TaRuRhCu in Pmmm; AM05; conventional cell volume: 55.03 Å³; number of formula units Z: 1
CaGePdSn in R3m, No. 160; r²SCAN; conventional cell volume (hexagonal axes, 12 atoms): 283.4 Å³
Cd<sub>3</sub>IrTa<sub>4</sub> in Pmmm, No. 47; HSE; conventional cell volume: 142.1 Å³; number of formula units Z: 1
Au<sub>2</sub>GeS<sub>4</sub>Sr in I222, No. 23; r²SCAN+rVV10; conventional cell volume (Z = 2): 377.8 Å³
AsClO<sub>2</sub>Pb in P2<sub>1</sub>2<sub>1</sub>2<sub>1</sub>, No. 19; r²SCAN; conventional cell volume (Z = 8): 801.2 Å³; volume per atom: 20.03 Å³
MnWO4 in P2/c; r²SCAN; conventional cell volume (12 atoms): 136.8 Å³; volume per atom: 11.40 Å³
CdMgZnSSe2 in Cc; PBE0-1/3; conventional cell volume: 592.4 Å³; number of formula units Z: 4
Cl<sub>6</sub>Mn<sub>2</sub>Sr in P-31m, No. 162; HSE; conventional cell volume: 236.0 Å³; number of formula units Z: 1; volume per atom: 26.22 Å³
Mo<sub>3</sub>Se<sub>2</sub>Te<sub>6</sub>W in Pm, No. 6; rev-vdW-DF2; conventional cell volume (12 atoms): 290.6 Å³
KNi<sub>3</sub>P<sub>2</sub> in P-3m1, No. 164; LDA; conventional cell volume (6 atoms): 90.36 Å³; volume per atom: 15.06 Å³
Pm in Fm-3m; optB88-vdW; conventional cell volume: 132.3 Å³; number of atoms in the cell: 4
BaHo2ZnO5 in Pnma; r²SCAN+D4; conventional cell volume: 486.4 Å³; number of formula units Z: 4
rhombohedral BiFeO3 in R3c; BEEF-vdW; conventional cell volume (hexagonal axes): 391.2 Å³; number of atoms in the cell: 30; volume per atom: 13.04 Å³
HfMg<sub>2</sub>Pb in P4/mmm, No. 123; LDA; conventional cell volume: 82.66 Å³; number of atoms in the cell: 4
CoGe in P63/mcm; r²SCAN; conventional cell volume (Z = 6): 161.9 Å³
BPtV in Cmcm, No. 63; GGA-PBEsol; conventional cell volume: 132.3 Å³; number of formula units Z: 4
HfAuAl in F-43m; LDA; conventional cell volume: 235.3 Å³; number of atoms in the cell: 12
hexagonal FeInO<sub>3</sub>; r²SCAN+U; conventional cell volume (Z = 2): 118.2 Å³
galena (lead monosulfide); HSE; conventional cell volume (8 atoms): 212.4 Å³; volume per atom: 26.55 Å³
Rb3KI4 in No. 65; r²SCAN; conventional cell volume (16 atoms): 786.5 Å³
GeLaPt<sub>2</sub> in Cmcm, No. 63; r²SCAN; conventional cell volume (Z = 4): 331.5 Å³; volume per atom: 20.72 Å³
AgAu<sub>4</sub>Cu<sub>5</sub> in Pmmm, No. 47; r²SCAN; conventional cell volume (Z = 1): 145.0 Å³
CoNb<sub>4</sub> in Fmmm, No. 69; vdW-DF2; conventional cell volume (20 atoms): 352.5 Å³
VRh4Cd4Zn in Cmmm; r²SCAN; conventional cell volume (20 atoms): 321.6 Å³; volume per atom: 16.08 Å³
Ge<sub>2</sub>O<sub>6</sub>PbSr in Fm-3m, No. 225; GGA-PBEsol; conventional cell volume: 447.5 Å³; number of formula units Z: 4
Cd<sub>4</sub>Se<sub>5</sub>TeZn<sub>2</sub> in P3m1, No. 156; GGA-PBEsol; conventional cell volume (Z = 1): 325.3 Å³; volume per atom: 27.11 Å³
GaN (gallium mononitride) in P-6m2, No. 187; vdW-DF-C09 (remark: doubtful: it relaxed to a cell whose proportions differ from the given one's by over 8%); conventional cell volume (4 atoms): 51.52 Å³
potarite (HgPd) in P4/mmm, No. 123; SevenNet-0 (machine-learned potential); conventional cell volume: 36.51 Å³; number of atoms in the cell: 2; volume per atom: 18.25 Å³
Ag<sub>2</sub>Au<sub>5</sub>Mn in I4/mmm, No. 139; SevenNet-0 (machine-learned potential); conventional cell volume (Z = 2): 280.1 Å³; volume per atom: 17.50 Å³
beta-trisilicon tetranitride; CHGNet 0.3.0 (machine-learned potential); conventional cell volume (Z = 2): 149.1 Å³
BiCuS in Pnma, No. 62; r²SCAN; conventional cell volume: 286.7 Å³; number of formula units Z: 4
BiO<sub>6</sub>Ru<sub>2</sub>Ti in R3, No. 146; GGA-PBE; conventional cell volume (hexagonal axes, 30 atoms): 359.0 Å³; volume per atom: 11.97 Å³